Calculated properties

At the r2SCAN+DMFT at 600 K with a fixed double counting, paramagnetic level, MnCo [Pm-3m, cubic] shows a PM-state E_gap (DMFT) of 0.0 eV, a largest DMFT instantaneous local moment m_inst along the spin quantisation axis of 3.37 Bohr magnetons and a long-time local moment from DMFT of 3.10 Bohr magnetons.
At the r2SCAN+DMFT at 600 K, paramagnetic level, AcRuO3 [Pm-3m, cubic] (double counting: following, kelvin: 600) shows a PM-state E_gap (DMFT) of 0.0 eV, a maximum persistent local moment μ_loc (one Cartesian component, paramagnetic DMFT) of 0.43 Bohr magnetons and a largest DMFT instantaneous local moment m_inst along the spin quantisation axis of 1.32 Bohr magnetons.
At the r2SCAN+DMFT at 600 K with a fixed double counting, paramagnetic level, TiMnSi2 [Pbam] (double counting: fixed, bands: r2scan, kelvin: 600) shows a PM-state E_gap (DMFT) of 0.0 eV, a long-time local moment from DMFT of 0.75 Bohr magnetons and a largest DMFT instantaneous local moment m_inst along the spin quantisation axis of 1.99 Bohr magnetons.
At the r2SCAN+DMFT at 600 K with a fixed double counting, paramagnetic level, Mo3Si4 [I4/mmm, tetragonal] shows a PM-state E_gap (DMFT) of 0.0 eV, a m*/m_DFT from DMFT of 1.08, a Sommerfeld constant per formula unit calculated within DMFT of 4.0 mJ/(mol K²), an equal-time local moment from DMFT of 1.705 Bohr magnetons and a long-time local moment from DMFT of 0.00 Bohr magnetons.
According to r2SCAN+DMFT at 600 K with a fixed double counting, paramagnetic, La4Ni3Ge [Pmm2, orthorhombic] has a PM-state E_gap (DMFT) of 0.0 eV, a m*/m_DFT from DMFT of 1.11, a Sommerfeld constant per formula unit calculated within DMFT of 18.3 mJ/(mol K²), a largest DMFT instantaneous local moment m_inst along the spin quantisation axis of 1.00 Bohr magnetons and a maximum persistent local moment μ_loc (one Cartesian component, paramagnetic DMFT) of 0.06 Bohr magnetons.
At the r2SCAN+DMFT at 600 K, paramagnetic level, IrVO4 [I4_1md, tetragonal] (double counting: following, bands: r2scan, kelvin: 600) shows a PM-state E_gap (DMFT) of 0.0 eV, a maximum persistent local moment μ_loc (one Cartesian component, paramagnetic DMFT) of 0.10 Bohr magnetons and a largest DMFT instantaneous local moment m_inst along the spin quantisation axis of 1.53 Bohr magnetons.
According to PBEsol+DMFT at 600 K with a fixed double counting, paramagnetic, L12-ordered Fe3Au has a PM-state E_gap (DMFT) of 0.0 eV, a largest DMFT instantaneous local moment m_inst along the spin quantisation axis of 2.63 Bohr magnetons and a maximum persistent local moment μ_loc (one Cartesian component, paramagnetic DMFT) of 2.29 Bohr magnetons.